Task: estimate the r²SCAN+rVV10 result for Zr3PoCl7 [P1].
Answer: distance to the next valence band of its spin 0.05 eV

Task: estimate the r²SCAN+U result for Li4Fe3Sb(PO4)4 [P1].
Answer: mean Bader basin volume (Li) 3.1 Å³, mean Bader basin volume (Fe) 10.9 Å³, mean Bader basin volume (Sb) 22.3 Å³, mean Bader basin volume (P) 2.8 Å³ and mean Bader basin volume (O) 14.6 Å³

Task: estimate the r²SCAN result for an Ag/a-Al2O3 gate stack (remark: a learned potential made the glass).
Answer: work function of the parted electrode 4.035 eV and unrelaxed work of separation 0.517 J/m²

Q: What does r²SCAN give for Mg3Sn2 [R-3c]?
A: The field gradient Vzz (Mg) is 1.26 ×10²¹ V/m², the field gradient's asymmetry (Mg) is 0.34, the quadrupole coupling size (Mg) is 6.07 MHz, the highest NQR line (Mg) is 1.78 MHz, the field gradient Vzz (Sn) is 19.8 ×10²¹ V/m² and the field gradient's asymmetry (Sn) is 0.00.

Task: estimate the r²SCAN result for AgGaSiS4 [I-4].
Answer: vibrational free energy (50 K) 44 meV/atom, vibrational free energy (100 K) 41 meV/atom, vibrational free energy (200 K) 24 meV/atom, vibrational free energy (298 K) -2 meV/atom, vibrational free energy (600 K) -121 meV/atom and vibrational free energy (1000 K) -337 meV/atom

Task: estimate the r²SCAN shifted to the HSE06 gap result for Mg3P2 [R-3c].
Answer: theoretical onset above band gap 0.63 eV, onset of direct absorption at 10 per μm 3.20 eV, direct absorption at 589 nm 0.079 per μm and efficiency of an ideal solar cell 0.5 μm thick by direct absorption 9.8 %

Q: What does r²SCAN give for SrHf(BO3)2 [R-3]?
A: The formation energy is -3.20 eV/atom.

Task: estimate the HSE06 result for hole transport in NdPt3B [P4mm].
Answer: highest power factor over relaxation time (300 K) 0.29 ×10¹⁰ W/(m K² s), highest power factor over relaxation time (600 K) 0.77 ×10¹⁰ W/(m K² s) and highest power factor over relaxation time (900 K) 1.6 ×10¹⁰ W/(m K² s)

Q: What does r²SCAN+rVV10 give for CuNb2Se4 [P3m1]?
A: The states at the Fermi level is 0.42 per eV per atom.

Q: What does HSE06 give for Ba incorporated on the Hf sublattice adjacent to Lu incorporated on the Hf sublattice in monoclinic HfO2?
A: The binding energy (positive if they attract) (Ba_Hf(-2) + Lu_Hf(-1) → Ba_Hf–Lu_Hf(-3)) is -0.32 eV.

Task: estimate the r²SCAN result for CaHgGe [P63mc].
Answer: states at the Fermi level 0.036 per eV per atom

Q: What does HSE06 give for Cl incorporated on the C sublattice adjacent to Ti incorporated on the Si sublattice in 4H-SiC (remark: another spin is within 0.1 eV)?
A: The net spin moment (charge +1) is 2 μB, the net spin moment (charge 0) is 1 μB and the net spin moment (charge -1) is 2 μB.

Task: estimate the r²SCAN+U+rVV10 result for TlMoHCl6 [P1].
Answer: sizes of spin moments (with spin-orbit coupling, Mo) 1.41 μB

Task: estimate the r²SCAN+rVV10 with HSE06 band edges result for N on Te's site in Ag2HgSnTe3S [Cm] (site 4b at 0.12 0.24 0.73, in the growth that favours it most).
Answer: formation energy with Fermi level in mid gap 3.70 eV

Task: estimate the r²SCAN result for CaIr2AlSi [P4/nmm].
Answer: states at the Fermi level per eV per atom of its element (Ca 3d) 0.21, states at the Fermi level per eV per atom of its element (Ir 5d) 0.25, states at the Fermi level per eV per atom of its element (Al 3p) 0.30 and states at the Fermi level per eV per atom of its element (Si 3p) 0.19

Task: estimate the r²SCAN result for Ba2PdAu3Ge4 [P-4m2].
Answer: nearest neighbours (Au–Ge) 2.61 Å, nearest neighbours (Pd–Ge) 2.61 Å and nearest neighbours (Ba–Pd) 3.49 Å

Task: estimate the r²SCAN result for MnP-type PdSi [Pnma].
Answer: density 7.56 g/cm³, energy above competing phases 2 meV/atom, cohesive energy 4.89 eV/atom and states at Fermi level 0.25 per eV per atom
As measured, PdSi (Pnma) has a density of 7.69 g/cm³.

Task: estimate the MACE-MPA-0+D3(BJ) (machine-learned potential) result for Hg2Zn6Se5STe2 [P1] (dopants far apart).
Answer: interaction energy of the pair (negative for attraction) -0.107 eV

Q: What does r²SCAN give for SrCO3 [P21/m]?
A: The electrons per atom (filled shells, C 2p) is 1.4, the band centre from the valence band top (filled shells, C 2p) is -6.00 eV, the electrons per atom (filled shells, O 2p) is 4.9 and the band centre from the valence band top (filled shells, O 2p) is -3.13 eV.

Task: estimate the HSE06 result for Tl substituting for Ga in SrIn6Ga2 [P4/mmm] (1 in 8).
Answer: substitution energy 0.40 eV

Task: estimate the r²SCAN result for NbPt5Al4 [Pmmm].
Answer: nearest neighbours (Pt–Al) 2.61 Å and nearest neighbours (Nb–Nb) 2.82 Å

Task: estimate the r²SCAN+D3(BJ) result for Na2LiMoF6 [Fm-3m].
Answer: largest spin moment on one atom 1.922 μB

Q: What does r²SCAN give for Ba2ZnAmO6 [Fm-3m]?
A: The formation energy is -2.53 eV/atom.

Q: What does r²SCAN give for Ba5O(AsO4)3 [P63/m] (remark: without LO-TO splitting)?
A: The highest zone-center phonon is 847 cm-1.